According to r²SCAN, K2GeI4 (space group I4/mmm) has a unit cell volume (14 atoms) of 604.5 Å³. At the GGA-PBEsol level, IrPtSi2 (iridium platinum silicide) (space group Pmn21) shows a unit cell volume of 115.7 Å³, a number of formula units Z of 2 and a volume per atom of 14.47 Å³. At the r²SCAN level, intermetallic NbFeNiGa (space group I-4m2) shows a unit cell volume (8 atoms) of 105.5 Å³. At the GGA-PBEsol level, Y5Ti3Sb8 (yttrium titanium antimonide) (space group R-3m) shows a unit cell volume (hexagonal axes, 48 atoms) of 1226 Å³ and a volume per atom of 25.54 Å³.